DFT results

Within DFT-PBEsol, Pd6AgAl2 (Fmmm) is found to have a unit cell volume (Z = 4) of 522.4 Å³.
HfTe2 (P-3m1) was studied in DFT (LDA), where its cell volume equals 82.87 Å³ and its number of atoms in the cell equals 3.